Computed values

crystal; symmetry; functional; result
Rb2SiAs2; #72; r2SCAN meta-GGA; net magnetic moment 0.00 μB/atom
Hg(SeH)Br; #8; r2SCAN with spin–orbit coupling; "valence spin splitting 0.00 meV; valence spin splitting coefficient α 0.20 eV Å; conduction spin splitting 0.00 meV; conduction spin splitting coefficient α 0.28 eV Å"